With PET-OMAD-S (machine-learned potential), we obtain for Ge₂Te₇Y₂ (C2/m) (remark: without LO-TO splitting) a top zone-centre optical mode of 223 1/cm.